Mg2OSe (space group Pmmn, No. 59), p-type conduction; r2SCAN + SOC; peak thermoelectric power factor per relaxation time at room temperature 22 ×10¹⁰ W/(m K² s); peak thermoelectric power factor per relaxation time at 600 K 38 ×10¹⁰ W/(m K² s); peak thermoelectric power factor per relaxation time at 900 K 49 ×10¹⁰ W/(m K² s)
As4BeCdSi2 (space group I-4, No. 82), p-type conduction; HSE06 + SOC; maximum PF/τ at room temperature with a Seebeck coefficient of at least 100 μV/K in magnitude 7.8 ×10¹⁰ W/(m K² s); maximum PF/τ at 600 K with a Seebeck coefficient of at least 100 μV/K in magnitude 40 ×10¹⁰ W/(m K² s)